Simulation summary

Task: estimate the r²SCAN result for tetragonal Ag2AuAl (No. 129).
Answer: reflectance at a wavelength of 450 nm 73 %, reflectance at a wavelength of 550 nm 72 %, reflectance at a wavelength of 633 nm 72 % and reflectance at a wavelength of 650 nm 72 %

Task: estimate the r²SCAN result for La3Rh2Ga9 (Immm).
Answer: CIELAB lightness 80, CIELAB a* (+ red, − green) -3, CIELAB b* 2 and colour coordinate C* (CIELAB) 4

Task: estimate the r²SCAN result for orthorhombic Zr3FeIr2ZnAl2 (No. 38).
Answer: net magnetization 0.00 μ_B/atom

Q: What does r2SCAN shifted to the HSE06 gap give for monoclinic Na2SrHgF8 (No. 10)?
A: The calculated blueshift of the absorption onset from the bandgap is 0.06 eV, the threshold energy for direct absorption of 10 per micrometer is 1.64 eV, the direct optical absorption coefficient α at λ = 589 nm is 14 per μm and the ideal solar cell efficiency for a 0.5 μm thick absorber with direct absorption only is 27.0 %.

Q: What does r²SCAN give for U2RuGa8 (P4/mmm)?
A: The elastic constant C11 is 193 GPa, the elastic constant C12 is 43.7 GPa, the elastic constant C13 is 63.3 GPa, the elastic constant C33 is 178 GPa, the elastic constant C44 is 73.9 GPa and the elastic constant C66 is 59.7 GPa.

Task: estimate the r2SCAN shifted to the HSE06 gap result for tetragonal ZnHfN2 (No. 141).
Answer: static refractive index n(0) 2.77, electronic part of the relative permittivity (ε_el) 7.69, n at 589 nm 2.93, long-wavelength refractive-index anisotropy 0.050, double refraction for 589 nm light 0.048 and threshold energy for direct absorption of 1 per micrometer 2.97 eV

Q: What does r²SCAN give for monoclinic KH3Se2O8 (No. 14)?
A: The hole effective mass along the b axis is 10 m_0 and the hole effective mass m_h* at 5° from the (100) normal is 42 m_0.

Task: estimate the HSE06 result for monoclinic Cs2CaCe2Se6 (No. 12).
Answer: calculated E_g^dir 2.08 eV and calculated band gap in the presence of spin-orbit coupling 1.97 eV

Task: estimate the r2SCAN+rVV10 result for monoclinic C12H12CdO6 (No. 15).
Answer: V_zz at the Cd nucleus 7.81 ×10²¹ V/m² and cadmium electric field gradient (EFG) asymmetry parameter 0.04

Task: estimate the r2SCAN+SOC result for tetragonal Fe2Al (No. 141).
Answer: magnetization due to electron spin 1.55 T

Task: estimate the r²SCAN result for tetragonal YPdZnGe2 (No. 119).
Answer: unsigned quadrupole coupling constant (QCC) of Ge 27.7 MHz and highest Ge NQR frequency 4.59 MHz

Task: estimate the r2SCAN+SOC result for holes in monoclinic In(TeO3)Cl (No. 14).
Answer: (PF/τ)_max (300 K) 7.9 ×10¹⁰ W/(m K² s), (PF/τ)_max (600 K) 15 ×10¹⁰ W/(m K² s) and (PF/τ)_max (900 K) 23 ×10¹⁰ W/(m K² s)

Task: estimate the r2SCAN+U+rVV10 result for InPuVCl6 (P-31c).
Answer: E_f -1.77 eV per atom

Q: What does r²SCAN give for monoclinic ScTi4N4 (No. 13)?
A: The cell volume per atom is 10.9 Å3/atom.

Task: estimate the HSE06 result for orthorhombic LaZnGa (No. 46) (remark: doubtful: it includes the strain energy of another functional's geometry).
Answer: E_f -0.61 eV per atom

Q: What does r2SCAN+rVV10 give for rhombohedral K4LiPa3Se8 (No. 166)?
A: The shortest Pa–Se bond length is 2.88 Å, the shortest Li–Se bond length is 2.92 Å and the shortest K–Se bond length is 3.26 Å.

Task: estimate the r²SCAN result for Ra3EuTa2O9 (P-3m1).
Answer: shortest Ta–O bond length 1.93 Å, shortest Eu–O bond length 2.38 Å and shortest Ra–O bond length 2.97 Å

Task: estimate the r²SCAN result for MgAs2O6 (P-31m) (-0.8% uniaxial strain along [11-20]).
Answer: E_strain 0.648 meV/atom and σ_uniaxial (tensile > 0) -2.608 GPa

Task: estimate the r²SCAN result for amorphous Fe–Y–B (67 at.% Fe, 20 at.% Y and 13 at.% B) (remark: a learned potential made the glass; this method failed its lab check).
Answer: vibrational thermal conductivity κ_vib (300 K) 0.60 W/m·K

Task: estimate the r²SCAN result for cubic Ba2HfTiS6 (No. 225).
Answer: E above hull 45 meV/atom, cohesive energy E_c 5.28 eV per atom, ρ_calc 4.88 g/cc and formation energy per atom including spin-orbit coupling -2.000 eV per atom

Task: estimate the r²SCAN result for tetragonal CeW2Si2C (No. 123).
Answer: DOS at E_F with SOC 0.45 per eV per atom

Q: What does AM05 give for trigonal Pt2AgGa2 (No. 164)?
A: The E_f is -0.35 eV per atom.

Q: What does r²SCAN give for cubic V2MnCo3Ga2 (No. 224)?
A: The per-atom electron population of the occupied Ga(4s) states is 1.2, the DOS-weighted average of E − E_F over occupied Ga 4s states is -8.07 eV, the per-atom electron population of the occupied Ga(4p) states is 2.8 and the DOS-weighted average of E − E_F over occupied Ga 4p states is -3.95 eV.

In experiments on unstrained LuVO4 (I41/amd), the band gap is 3.8 eV (single crystal).
Q: What does HSE06 give for scheelite lutetium orthovanadate (under uniaxial strain of +1% in the [110] direction)?
A: The calculated VBM–CBM gap is 4.09 eV.

Q: What does RPBE give for trigonal Sr3Pd2Zn2P4(0001) surface (No. 164)?
A: The hydrogen adsorption energy calculated with the RPBE functional is 0.34 eV.

Task: estimate the revTPSS result for C4H6Cl10Si4 (P-1) (remark: doubtful: it includes the strain energy of another functional's geometry).
Answer: E_f -0.75 eV per atom

Q: What does optB86b-vdW give for rhombohedral Bi4Se2S (No. 166)?
A: The cell volume per atom is 29.7 Å3/atom.

Task: estimate the PBEsol result for orthorhombic MgLi2SiS2Se2 (No. 42).
Answer: energy difference ΔE with respect to the C2 ordered configuration 4.954 meV/atom

Task: estimate the r2SCAN+U result for triclinic Cs5NiO2(O2)2 (No. 2) (remark: the magnetic order is undecided).
Answer: maximum magnetic moment on an individual atom 0.84 Bohr magnetons, magnetization 0.04 T and FM stabilisation energy against the most favourable competing order 0.0 meV per magnetic atom

Q: What does r2SCAN+rVV10 give for a Sb2Se3(100)/Mg2Ge(111) junction?
A: The work of separation is 0.43 J m-2, the shortest film–substrate distance is 2.59 Å and the interfacial dipole is 1.13 eV.

Q: What does r²SCAN give for Y6AgZn3 (P21/m)?
A: The resistivity–mean free path product along the worst axis is 47.1 ×10⁻¹⁶ Ω m².

Task: estimate the r²SCAN result for orthorhombic Ta3B4 (No. 71).
Answer: pressure coefficient of the highest-frequency mode 4.0 cm-1/GPa, Grüneisen parameter of the highest-frequency mode 1.58, minimum Grüneisen coefficient of vibrational modes with wavenumbers of at least 50 cm-1 1.31 and B 308 GPa